DFT (r2SCAN) gives interfacial Cu interstitial in the graded model of SiO2 on Si(110) (2D concentration of 0.8×10¹⁴ atoms per cm²) (remark: another sort of site lies lower; a nearly equal site gives another shift; an idealized interface; this method failed its lab check) a segregation energy from bulk Si of -0.06 eV. hybrid DFT (HSE06) predicts that Pd(001)/GaN(0001) interface with Sb on the N site (2D concentration of 1.42×10¹⁴ atoms per cm²) (remark: the reference site may not be converged; a lone dopant may differ; an idealized interface; the same calculation in r2SCAN failed its lab check on Si and Ge) has an energy of segregation to the interface from within GaN of -6.28 eV. DFT (r2SCAN) predicts that Cl_i at the Si/Si0.75Ge0.25(001) heterointerface (2D concentration of 1.66×10¹⁴ atoms per cm²) (remark: the alloy is an ordered stand-in) has an energy of segregation to the interface from within Si0.75Ge0.25 of -0.05 eV, a segregation energy from bulk Si of -0.03 eV and an energy to move the impurity from the Si0.75Ge0.25 interior to the silicon interior of -0.02 eV. DFT (r2SCAN) gives O in an interfacial interstitial site of the GaAs/Ge(110) heterostructure (2D concentration of 1.46×10¹⁴ atoms per cm²) a segregation energy from bulk Ge of -0.22 eV, an energy of segregation to the interface from within GaAs of -0.72 eV, a site energy inside GaAs with respect to that inside Ge of 0.50 eV and a band offset shift (GaAs − Ge) of 0.04 eV. hybrid DFT (HSE06) predicts that substitutional N on Ge or Si sites at the Si0.5Ge0.5/Si(001) interface (2D concentration of 1.69×10¹⁴ atoms per cm²) (remark: another sort of site lies lower; the alloy is an ordered stand-in) has a segregation energy from bulk Si of -0.15 eV, an energy of segregation to the interface from within Si0.5Ge0.5 of -0.32 eV, a site energy inside Si0.5Ge0.5 with respect to that inside Si of 0.17 eV and a band offset shift (Si0.5Ge0.5 − Si) of 0.03 eV. hybrid DFT (HSE06) predicts that interfacial N-site P in the Al0.25Ga0.75N/GaN(0001) heterostructure (2D concentration of 2.85×10¹⁴ atoms per cm²) has an energy of segregation to the interface from within GaN of -0.02 eV, an energy of segregation to the interface from within Al0.25Ga0.75N of -0.31 eV, a solute energy within Al0.25Ga0.75N referenced to that within GaN of 0.29 eV and a shift in band alignment of Al0.25Ga0.75N with respect to GaN of -0.20 eV. hybrid DFT (HSE06) gives Ge in place of Al or Ga at the interface of Al0.25Ga0.75N on GaN(0001) (2.85×10¹⁴ per cm²) an energy of segregation to the interface from within GaN of 0.04 eV, an energy of segregation to the interface from within Al0.25Ga0.75N of -0.03 eV and a solute energy within Al0.25Ga0.75N referenced to that within GaN of 0.07 eV. hybrid DFT (HSE06) predicts that C54-TiSi2(311)//Si(111) interface, Ge on Si site (2D concentration of 1.3×10¹⁴ atoms per cm²) (remark: the contact is strongly strained; an idealized interface; the same calculation in r2SCAN failed its lab check) has a segregation energy from bulk Si of -0.07 eV, an impurity segregation energy at the interface with respect to bulk TiSi2 (C54) of -0.24 eV and an impurity energy in bulk C54 TiSi2 referenced to bulk Si of 0.16 eV. DFT (r2SCAN) predicts that F interstitial at the C54-TiSi2(010)/Si(001) interface (2D concentration of 1.35×10¹⁴ atoms per cm²) (remark: another sort of site lies lower; the contact is strongly strained; an idealized interface; this method failed its lab check) has a segregation energy from bulk Si of -1.57 eV, an impurity segregation energy at the interface with respect to bulk TiSi2 (C54) of -2.14 eV and an impurity energy in bulk C54 TiSi2 referenced to bulk Si of 0.57 eV. hybrid DFT (HSE06) predicts that P_Si at the TiC(111)/4H-SiC(0001) interface (2D concentration of 3.05×10¹⁴ atoms per cm²) (remark: the reference site may not be converged; a lone dopant may differ; an idealized interface; the same calculation in r2SCAN failed its lab check on Si and Ge) has an interface segregation energy relative to bulk 4H-SiC of -1.71 eV. hybrid DFT (HSE06) gives Cl in an interfacial interstitial site of the Si0.5Ge0.5/Si(111) heterostructure (2D concentration of 1.95×10¹⁴ atoms per cm²) (remark: the alloy is an ordered stand-in) a segregation energy from bulk Si of -0.23 eV, an energy of segregation to the interface from within Si0.5Ge0.5 of 0.03 eV and a site energy inside Si0.5Ge0.5 with respect to that inside Si of -0.26 eV. DFT (r2SCAN) predicts that O in an interstitial site at the interface of a CoSi2(001) film with a Si0.5Ge0.5(001) substrate (2D concentration of 0.81×10¹⁴ atoms per cm²) (remark: the contact is strongly strained; an idealized interface; this method failed its lab check) has an energy of segregation to the interface from within Si0.5Ge0.5 of -0.10 eV and an energy of segregation to the interface from within CoSi2 of -1.42 eV. DFT (r2SCAN) gives arsenic impurity on the Si site at a graded Si(110)/SiO2 interface (2D concentration of 1.59×10¹⁴ atoms per cm²) (remark: another sort of site lies lower; a nearly equal site gives another shift; an idealized interface; this method failed its lab check) a segregation energy from bulk Si of 0.02 eV. hybrid DFT (HSE06) predicts that W in place of Ti at the interface of C54-TiSi2(010) on Si(001) (1.35×10¹⁴ per cm²) (remark: the contact is strongly strained; an idealized interface; the same calculation in r2SCAN failed its lab check) has an impurity segregation energy at the interface with respect to bulk TiSi2 (C54) of 0.01 eV.